DFT results

r2SCAN+U gives Co and W on each other's sites in Ba2CoWO6 (Fm-3m) (charge: 0) an energy required to interchange two atoms on nearby lattice sites of 3.44 eV.
DFT (r2SCAN) predicts that the Na_Zn + Zn_Na antisite pair in F11 Na1 Zn1 Zr2 (C2/m) (charge: 0) has an energy required to interchange two atoms on nearby lattice sites of 0.74 eV.
DFT (r2SCAN) predicts that the Mo_Pt + Pt_Mo antisite pair in AuCd-type MoPt (charge: 0) has an energy required to interchange two atoms on nearby lattice sites of 1.04 eV.
DFT (r2SCAN) gives the Ba_Sr + Sr_Ba antisite pair in ordered Ba1.5Sr0.5NF (Cm) (charge: 0) an energy required to interchange two atoms on nearby lattice sites of -0.01 eV.
r2SCAN+rVV10 gives the In_Sb + Sb_In antisite pair in wurtzite InSb (charge: 0) an energy required to interchange two atoms on nearby lattice sites of 1.79 eV.
DFT (r2SCAN) gives the Sc_Zn + Zn_Sc antisite pair in Sc1 Zn12 (I4/mmm) (charge: 0) an energy required to interchange two atoms on nearby lattice sites of 2.79 eV.
DFT (r2SCAN) gives S and Zr on each other's sites in Zr9S2 (I41/amd) (charge: 0) an energy required to interchange two atoms on nearby lattice sites of 2.33 eV.